First-principles data

Calculations on rock-salt CsF [Fm-3m] (at 3 GPa) with DFT-PBE yield a molar heat capacity at constant pressure and 300 K of 49.68 J/(mol K) and an entropy (298.15 K) of 88.38 J/(mol K). As measured, CsF (Fm-3m) at ambient pressure has a heat capacity of 12.1 cal/(mol K) (298 K) and a standard entropy of 92.8 J/(mol K) (298 K).
Calculations on ilmenite-type LiNbO₃ with DFT-PBEsol yield an isotropically averaged linear thermal expansion coefficient (TEC) at room temperature of 19.86 ×10⁻⁶ K⁻¹, an α⊥c(300 K) of 13.55 ×10⁻⁶ K⁻¹, a linear expansion coefficient α∥c at room temperature of 32.48 ×10⁻⁶ K⁻¹, a Grüneisen parameter at room temperature of 1.697, a molar heat capacity at constant pressure and 300 K of 98.00 J/(mol K) and an entropy (298.15 K) of 92.55 J/(mol K). In experiments on LiNbO3 (R3c), the linear thermal expansion coefficient is 11.1 10⁻⁶/K (polycrystal, 293 K), the linear thermal expansion coefficient is 15.9 10⁻⁶/K (single crystal, in the basal plane, 298 K, Y axis, linear term of polynomial fit, 25 C reference, X-ray diffraction), the linear thermal expansion coefficient is 2 10⁻⁶/K (along c, 297 to 873 K, approximate value) and the heat capacity is 88.5 J/(mol K) (single crystal). In experiments on LiNbO3 (hexagonal, R3c), the standard entropy is 85.4 J/(mol K) (298 K).
Calculations on cubic Cu₄HfS₄ [P4̄3m, #215] with PBEsol, quasi-harmonic to first order, at constant pressure, with the electrons' part, if any yield an isobaric heat capacity Cp at room temperature (PBEsol) of 210.6 J/(mol K).
Calculations on tetragonal ZrTaC₂ [P4/mmm, #123] with PET-OMAD-S (machine-learned potential) yield an isotropically averaged linear thermal expansion coefficient (TEC) at room temperature of 6.006 ×10⁻⁶ K⁻¹, a Grüneisen parameter at room temperature of 1.798, a molar heat capacity at constant pressure and 300 K of 74.56 J/(mol K) and an entropy (298.15 K) of 74.08 J/(mol K).
Calculations on antiperovskite Sr3SnO [Pm-3m] with DFT-PBEsol yield an isotropically averaged linear thermal expansion coefficient (TEC) at room temperature of 15.21 ×10⁻⁶ K⁻¹, a Grüneisen parameter at room temperature of 1.496, a molar heat capacity at constant pressure and 300 K of 121.10 J/(mol K) and an entropy (298.15 K) of 194.95 J/(mol K).
With DFT-PBEsol, we obtain for alpha-BeO an entropy (298.15 K) of 14.212 J/(mol K). When BeO (P63mc) is measured, the standard entropy is 14.15 J/(mol K) (298 K).
Calculations on cubic ordered In₀.₇₅Ga₀.₂₅Sb [P4̄3m, #215] with PET-OMAD-S (machine-learned potential) yield an isotropically averaged linear thermal expansion coefficient (TEC) at room temperature of 6.458 ×10⁻⁶ K⁻¹, a Grüneisen parameter at room temperature of 0.684, a molar heat capacity at constant pressure and 300 K of 48.40 J/(mol K) and an entropy (298.15 K) of 86.20 J/(mol K).
Calculations on rhombohedral Tl₂Zr(BO₃)₂ [R3̄m, #166] (temperature: 300) with self-consistent phonons (a learned potential corrected by r2SCAN+rVV10, on DFT's structure as the potential relaxed it when warm) yield a vibrational entropy at room temperature from SCPH with an r2SCAN-corrected machine-learning potential of 260 J/(mol K), a dynamical stabilization temperature (SCPH, r2SCAN-corrected potential) of 0.0 K and an anharmonicity measure σ^A at room temperature without zero-point motion (SCPH, r2SCAN-corrected potential) of 0.26.